Simulation summary

amorphous 57Al2O3-43B2O3 (mol%) by r2SCAN+rVV10 (remark: a learned potential made the glass) → harmonic cV at 500 K 1.10 J/(g K), harmonic cV at 600 K 1.17 J/(g K)
Y7ScO12 [C2/c, #15] by r²SCAN → root-mean-square displacement of Y along one axis at 0 K 0.034 Å, root-mean-square displacement of Sc along one axis at 0 K 0.041 Å, root-mean-square displacement of O along one axis at 0 K 0.054 Å
Mn12SiP3 [P1, #1] by r²SCAN → DOS(EF) 0.61 per eV per atom
ZrNbFe4 [F-43m, #216] by r²SCAN → DOS(EF) 0.84 per eV per atom
Cs2Gd2Bi2S [I4/mmm] by r2SCAN+rVV10 → nearest-neighbour Gd–S distance 2.67 Å, nearest-neighbour Gd–Bi distance 3.36 Å, nearest-neighbour Cs–S distance 3.56 Å
Yb2Cd(BO3)2 [C2/m, #12] by r²SCAN → occupation n_5d per Yb atom 0.9, centre of gravity of the occupied Yb 5d states with respect to the Fermi energy -7.45 eV, occupation n_4f per Yb atom 13.7, centre of gravity of the occupied Yb 4f states with respect to the Fermi energy -0.13 eV, occupation n_4d per Cd atom 9.9, centre of gravity of the occupied Cd 4d states with respect to the Fermi energy -10.70 eV
Mn2VSe3 [P21/m, #11] by r2SCAN+rVV10 → magnetic moment 0.00 Bohr magnetons per atom
MnGeCl4 [C2/m, #12] by r2SCAN+U+rVV10 → nearest-neighbour Mn–Cl distance 2.55 Å, nearest-neighbour Ge–Cl distance 2.66 Å
Cs3NaAg2H6 [P-3m1] by r²SCAN → principal EFG component Vzz at the H site 0.57 ×10²¹ V/m², quadrupole asymmetry parameter for hydrogen 0.13, H NQCC (absolute value) 0.040 MHz, position of the highest-frequency peak in the hydrogen NQR spectrum 0.031 MHz
NaTl3Nb4O9(PO4)2 [Ama2, #40] by r²SCAN → DOS effective mass md* of the conduction band 1.5 m0, effective DOS Nc (T = 300 K) 4.6e+19 per cm³, energy separation between the two lowest conduction bands 0.06 eV, effective mass (holes) 9.3 m0, density of states effective mass of holes 7.9 m0, 300 K effective density of valence-band states NV 5.6e+20 per cm³
Li4Ni3Ti3Sn2O16 [P1] by r2SCAN+U → convex hull distance ΔE_hull 32 meV atom⁻¹, mass per unit volume 4.85 g/cc, heat of formation with spin-orbit effects included -2.243 eV per atom
LiLa2AgO2Se2 [P-4m2, #115] by MACE-MPA-0 (machine-learned potential) (remark: without LO-TO splitting) → top zone-centre optical mode 450 cm-1